First-principles data

Q: What does r²SCAN give for triclinic Cs1 Hg1 (P-1)?
A: The C45 is -0.1 GPa, the C46 is 0.1 GPa and the C56 is -1.5 GPa.

Task: estimate the r²SCAN result for MnFeAl (P4/nmm).
Answer: C11 158 GPa, C12 95.3 GPa, C13 92.0 GPa, C33 114 GPa, C44 102 GPa and C66 96.9 GPa

Q: What does HSE06 give for Li on Mg's site in Mg3N2 (Ia-3) (remark: further charges may be stable)?
A: The (0/−1) defect level above the top of the valence band is 0.71 eV and the (0/−1) defect level below the bottom of the conduction band is 2.04 eV.

Q: What does r²SCAN give for monoclinic Ce1 N6 Pu2 Sr3 (C2/m)?
A: The magnetisation μ_0M is 0.46 T.

Q: What does HSE06 give for an aluminum interstitial (Al(i)) in tetragonal Al1 In1 Sb2 (P-4m2) (remark: further charges may be stable)?
A: The (+1/0) defect level above the top of the valence band is 1.26 eV and the (+1/0) defect level below the bottom of the conduction band is 0.00 eV.

Task: estimate the r²SCAN+rVV10 shifted to the HSE06 gap result for monoclinic Er1 K3 Se6 Tm2 (C2/m).
Answer: refractive index at 589 nm normal to the ab plane 2.30, refractive index n_a at 589 nm 2.45 and refractive index along the b axis at 589 nm 2.45

Task: estimate the MACE-MPA-0 (machine-learned potential) result for orthorhombic N4 Ti3 Zr1 (Cmmm).
Answer: atomic volume 10.3 Å^3/atom

Task: estimate the r²SCAN result for monoclinic N24 V47 W1(1 1 0) (Cm).
Answer: surface formation energy 3.08 J/m²